Task: estimate the r2SCAN+U result for a neutral phosphorus monovacancy (V<sub>P</sub>) in monoclinic CoTi<sub>2</sub>O<sub>2</sub>(PO<sub>4</sub>)<sub>2</sub> (P2<sub>1</sub>/c) (under phosphorus-rich conditions).
Answer: defect formation energy without geometry optimisation 16.58 eV and change in total magnetization 1 Bohr magnetons

Q: What does Boltzmann equation in r2SCAN give for Be2SiO4 (R-3) (temperature: 300)?
A: The orientation-averaged phonon thermal conductivity at room temperature from r²SCAN Boltzmann transport calculations is 63.09 W/(m·K), the smallest eigenvalue of the κ<sub>L</sub> tensor at room temperature (r2SCAN-BTE) is 52.11 W/(m·K), the ratio of maximum to minimum directional lattice thermal conductivity at room temperature from the Boltzmann transport equation with the r2SCAN functional is 1.63, the mean ratio of phonon line width to phonon frequency at room temperature (DFT-BTE, r2SCAN) is 0.31 % and the relative coherence contribution to the lattice thermal conductivity at room temperature (BTE, r2SCAN) is 1.43 %.

Q: What does hybrid DFT (HSE06) give for Pb5O4(SO4) (P21/c)?
A: The calculated electronic band gap is 3.50 eV.

Task: estimate the r2SCAN+rVV10 result for BaGa2As2 (P21/c).
Answer: As 4s-band center vs. VBM (occupied states) -10.21 eV, n(As 4p) per atom summed over filled states 4.0 and As 4p-band center vs. VBM (occupied states) -2.34 eV

Q: What does HSE06 + SOC give for free carriers (electrons) in tetragonal KSn<sub>2</sub>Cl<sub>5</sub> (I4/mcm)?
A: The 300 K Seebeck coefficient when doped to 1e+18 carriers per cubic centimeter is -512 μV K⁻¹, the 300 K Seebeck coefficient when doped to 1e+19 carriers per cubic centimeter is -314 μV K⁻¹, the 300 K Seebeck coefficient when doped to 1e+20 carriers per cubic centimeter is -129 μV K⁻¹ and the 300 K Seebeck coefficient when doped to 1e+21 carriers per cubic centimeter is -72 μV K⁻¹.

Task: estimate the r2SCAN with HSE06 band edges result for Ba vacancy in BaBi2B4O10 (P21/c) (remark: further charges may be stable).
Answer: charge-state transition level (+4/+2) referenced to the VBM 0.17 eV, charge-state transition level (+4/+2) under the CBM 4.53 eV, charge-state transition level (-1/-2) referenced to the VBM 1.30 eV and charge-state transition level (-1/-2) under the CBM 3.40 eV

Q: What does DFT (r2SCAN) give for tetragonal Ta<sub>4</sub>IrCo (P4/mcc)?
A: The ΔE<sub>f</sub> is -0.31 eV per atom.

Task: estimate the DFT-PBEsol result for CoCu2In2 (P3m1) (at 16 GPa).
Answer: volumetric strain -10.18 %

Q: What does HISS give for Au3Cu5Sn8 (P-3m1)?
A: The N(E) within ~0.4 eV of E<sub>F</sub> is 0.277 states/eV per atom.

Q: What does DFT (r2SCAN) give for orthorhombic Cu<sub>2</sub>GaSbS<sub>4</sub> (Pmn2<sub>1</sub>)?
A: The a-axis hole effective mass is 1.6 m_0, the m*<sub>h</sub>,∥c is 1.8 m_0 and the hole effective mass along the b axis is 2.3 m_0.

Q: What does DFT (r2SCAN) give for a neutral titanium monovacancy (V<sub>Ti</sub>) (site 4 of 4) in trigonal ordered Hf<sub>0.5</sub>Ti<sub>4.5</sub>Ge<sub>3</sub> (P312) (32 atoms/cell)?
A: The mean outward NN displacement Δr around the defect is -0.059 Å and the greatest distance moved by any host atom is 0.088 Å.

Task: estimate the DFT (r2SCAN) result for Pd3Si2 (R-3m) (+1.2% biaxial strain in the (0001) plane).
Answer: N(E) within ~0.2 eV of E<sub>F</sub> 0.455 states/eV per atom and average in-plane stress (tensile positive) 2.377 GPa

Task: estimate the DFT (r2SCAN) result for tetragonal Sr<sub>2</sub>MgRh<sub>4</sub>Sn<sub>3</sub> (P-4m2).
Answer: Sr 4d partial density of states at the Fermi level per eV per Sr atom 0.35, Rh 4d partial density of states at the Fermi level per eV per Rh atom 0.41, Sn 5s partial density of states at the Fermi level per eV per Sn atom 0.051 and Sn 5p partial density of states at the Fermi level per eV per Sn atom 0.41

Task: estimate the DFT (r2SCAN) result for hexagonal Sc<sub>5</sub>Te<sub>3</sub> (P6<sub>3</sub>/mcm).
Answer: rms vibrational amplitude of scandium along a single axis at T = 298 K 0.095 Å and rms vibrational amplitude of tellurium along a single axis at T = 298 K 0.085 Å

Q: What does DFT (r2SCAN) give for hexagonal Li<sub>10</sub>N<sub>3</sub>I (P-6m2)?
A: The mean Bader atomic volume of lithium is 3.7 Å³, the mean Bader atomic volume of nitrogen is 33.1 Å³ and the mean Bader atomic volume of iodine is 50.4 Å³.

Q: What does DFT (r2SCAN) give for a (10-11) slab of rhombohedral Ba<sub>3</sub>Pd<sub>2</sub> (R-3)?
A: The surface energy σ is 0.41 J/m².